[r²SCAN+U] Zn2MnTaO6 [No. 1]: mean Mn spin magnetic moment including the spin polarization it induces = 4 Bohr magnetons
[r²SCAN+U+rVV10] Co2MnO6 [No. 2]: mean Co spin magnetic moment including the spin polarization it induces = 1 Bohr magnetons, mean Mn spin magnetic moment including the spin polarization it induces = 3 Bohr magnetons
[DFT-r2SCAN] MgAlVO4 [No. 74]: mean V spin magnetic moment including the spin polarization it induces = 1.88 Bohr magnetons
[DFT-r2SCAN] Ni9RuGa2 [No. 123]: mean Ru spin magnetic moment including the spin polarization it induces = 1.67 Bohr magnetons
[r²SCAN+U] MnIn2F8 [No. 12]: mean Mn spin magnetic moment including the spin polarization it induces = 5 Bohr magnetons
[DFT-r2SCAN] LiSr3IrO6 [No. 15]: mean Ir spin magnetic moment including the spin polarization it induces = 1.9 Bohr magnetons
[r²SCAN+U+rVV10] KTi2Cl6 [C2/m]: mean Ti spin magnetic moment including the spin polarization it induces = 1.5 Bohr magnetons
[r²SCAN+rVV10] C12H8N2O9P2VZn2 [No. 2]: mean V spin magnetic moment including the spin polarization it induces = 1 Bohr magnetons
[r²SCAN+U] Cu2FeIrO4 [P-3m1]: mean Fe spin magnetic moment including the spin polarization it induces = 5 Bohr magnetons
[r²SCAN+U+rVV10] FrNiBr3 [No. 194]: mean Ni spin magnetic moment including the spin polarization it induces = 2 Bohr magnetons
[r²SCAN+U] SrCr2F6 [No. 12]: mean Cr spin magnetic moment including the spin polarization it induces = 4 Bohr magnetons
[DFT-r2SCAN] BaSrMnTe3 [No. 63]: mean Mn spin magnetic moment including the spin polarization it induces = 4.93 Bohr magnetons
[r²SCAN+U] HfVSi2O7 [No. 5]: mean V spin magnetic moment including the spin polarization it induces = 3 Bohr magnetons